DFT results

At the r2SCAN+rVV10 level, NpSI (space group Pmmn) shows a maximum local moment m_max of 3.65 μ_B and a Js of 0.00 T.